According to r2SCAN meta-GGA, hexagonal Ga₂PdMg₆ (#189) has an unscreened Drude plasma frequency ħω_p of 5.33 eV, a smallest principal Drude plasma energy ħω_p of 5.07 eV, a lowest plasmon energy of 12.21 eV, a negative of the ratio of the real to the imaginary part of the permittivity at 633 nm of 1.0, a fraction of incident sunlight absorbed by an opaque specimen of 24 % and a visible transmittance T_vis at a film thickness of 10 nm of 17 %.

According to r2SCAN+rVV10, La3FeSb (Pm-3m) has an unscreened Drude plasma frequency ħω_p of 4.73 eV, a lowest plasmon energy of 10.20 eV, a fraction of incident sunlight absorbed by an opaque specimen of 48 %, a visible transmittance T_vis at a film thickness of 10 nm of 24 % and an average interband ε₂ between 800 and 2500 nm of 18.

At the r2SCAN+rVV10 level, monoclinic SnYCsTe₃ (#11) shows a principal EFG component Vzz at the Cs site of -5.47 ×10²¹ V/m², an EFG asymmetry (Cs) of 0.26, a magnitude of e²qQ/h at the Cs site of 0.454 MHz, a highest NQR transition frequency for Cs of 0.097 MHz, a principal EFG component Vzz at the Y site of 0.91 ×10²¹ V/m² and an EFG asymmetry (Y) of 0.90.

According to r2SCAN meta-GGA, monoclinic Ti₂La₆O₅S₈ (#11) has a ΔEf of -2.87 eV atom⁻¹.